Simulation summary

* Sm$_2$Au$_{10}$Al$_{13}$ (I$\bar{4}$m2): r2SCAN cell volume (Z = 2) 951.0 Å³, volume per atom 19.02 Å³
* Pt2RhAl (P4/mmm): optB86b-vdW unit cell volume 57.84 Å³, number of formula units Z 1
* Sc$_{10}$Ti$_4$N$_{15}$ (C2/m): r2SCAN conventional cell volume 642.6 Å³, number of formula units Z 2
* CaIn$_4$Bi$_2$ (C2/m): HSE12 volume of the conventional unit cell (14 atoms) 395.6 Å³
* Te (tellurium) (C2/m): r2SCAN unit cell volume 196.2 Å³, number of atoms in the cell 6
* CsInO$_2$ (Pna2$_1$): r2SCAN unit-cell volume (Z = 4) 342.6 Å³
* Cs2TiBr4Cl2 (I4/mmm): PBEsol unit cell volume (18 atoms) 578.9 Å³
* Al$_6$PAs$_4$Sb (P3m1): PBEsol cell volume V (12 atoms) 280.7 Å³
* TaReO$_6$ (Pc): r2SCAN volume of the conventional unit cell (16 atoms) 217.9 Å³
* Ag$_5$Sn (R32): r2SCAN+D3(BJ) volume of the unit cell (hexagonal axes, Z = 3) 320.1 Å³, volume per atom 17.78 Å³
* Ca2ZnIn (P4/mmm): r2SCAN unit cell volume 106.2 Å³, number of atoms in the cell 4
* KAgTlAlS$_4$ (I$\bar{4}$): r2SCAN unit cell volume 418.0 Å³, number of formula units Z 2, volume per atom 26.12 Å³
* LiZrIrPb (F-43m): TM unit cell volume (16 atoms) 276.2 Å³
* Ca$_3$AlAs$_3$ (Cmce): r2SCAN volume of the unit cell (56 atoms) 1413 Å³
* ZrSiO$_4$ (zirconium orthosilicate) (P$\bar{3}$m1): r2SCAN unit-cell volume (Z = 2) 269.3 Å³
* ordered Ru$_2$Ge$_{0.5}$Si$_{0.5}$ (P4/mmm): PET-OMat-S (machine-learned potential) cell volume 92.48 Å³, number of atoms in the cell 6